Computed values

When monoclinic Eu2Mo3O10(SeO3)2·H2O [P21/m, #11] is calculated with r²SCAN, the transport spin polarization is 99 %. We ran r²SCAN+rVV10 on monoclinic K3Pa2PuTe6 [C2/m, #12] and found that its transport spin polarization is 100 %. When hexagonal Yb3Ni13B2 [P6/mmm, #191] is calculated with r²SCAN, the transport spin polarization is 45 %. We ran r²SCAN+rVV10 on monoclinic Rb3AgU2Se6 [C2/m, #12] and found that its transport spin polarization is 100 %.